First-principles data

[r²SCAN] CoMnFeCrN₄ (I4̄, #82): unit cell volume = 169.8 Å³, number of atoms in the cell = 16
[r2SCAN+rVV10] RhPd₄Ni₄ (I4/mmm, #139): unit cell volume = 232.5 Å³, number of formula units Z = 2
[revTPSS] CsCaHF₂ (P4/mmm, #123): unit cell volume (5 atoms) = 94.87 Å³
[PET-MAD-S 1.6 (machine-learned potential)] In₂GaAs₃ (Imm2, #44): unit cell volume = 317.7 Å³, number of atoms in the cell = 12
[r2SCAN+rVV10] Cd3PI3 (Pm): unit cell volume (7 atoms) = 247.7 Å³
[r²SCAN] Nb₁₅O₃₇ (C2, #5): unit cell volume = 1432 Å³, number of formula units Z = 2
[r²SCAN] copper(I) phosphate (Cu₃PO₄) (R3c, #161): unit cell volume (hexagonal axes, 48 atoms) = 546.7 Å³, volume per atom = 11.39 Å³
[r²SCAN] BiUTaO₆ (Pc, #7): unit cell volume = 244.3 Å³, number of atoms in the cell = 18